DFT results

Within r2SCAN meta-GGA, MnPd2Li (Fm-3m, No. 225) is found to have a volume of the unit cell (Z = 4) of 228.2 Å³.

Al3NPAs (P3m1, No. 156) was studied in DFT (PBEsol), where its volume of the unit cell (6 atoms) equals 105.7 Å³ and its volume per atom equals 17.62 Å³.

Within DFT-LDA, Ge2N2O (Cmc2_1, No. 36) is found to have a volume of the unit cell of 268.3 Å³ and a number of formula units Z of 4.

Within DFT (PBE), TaMnCo2As2 (I-42d, No. 122) is found to have a volume of the unit cell of 362.6 Å³, a number of atoms in the cell of 24 and a volume per atom of 15.11 Å³.

Within PET-MAD-S 1.6 (machine-learned potential), SiGe (I-4m2, No. 119) is found to have a volume of the unit cell of 67.64 Å³ and a number of atoms in the cell of 4.

Within revPBE, LiMnF3 (P213) (remark: not the ground state) is found to have a volume of the unit cell of 249.9 Å³ and a number of atoms in the cell of 20.

TlNaCl2 (R-3m, No. 166) was studied in DFT (PBE), where its volume of the unit cell (hexagonal axes, 12 atoms) equals 342.9 Å³.

Within r²SCAN+D3(BJ), Ti3VC2Si2 (Pm, No. 6) is found to have a volume of the unit cell (8 atoms) of 99.06 Å³.